Within r2SCAN, α-silver gallium oxide (R-3m) is found to have an energy above the convex hull of 0.0 meV atom⁻¹, a cohesive energy of the solid of 4.27 eV/atom and a ρ$_{calc}$ of 7.27 g/cm^3. Cs$_{2}$K$_{5}$O$_{2}$Br$_{3}$ (I4/mmm) was studied in r2SCAN+rVV10, where its energy above the convex hull equals 0.0 meV atom⁻¹, its cohesive energy of the solid equals 2.99 eV/atom and its ρ$_{calc}$ equals 3.23 g/cm^3.